MgZn₄Cd₃S₂Se₂Te₄ [P1] was studied in MN15 (remark: doubtful: it includes the strain energy of another functional's geometry), where its alloy formation enthalpy from the P-4 parent compounds Zn₂Cd₂SSeTe₂ and Mg₂Zn₂SSeTe₂ equals -0.793 meV atom⁻¹.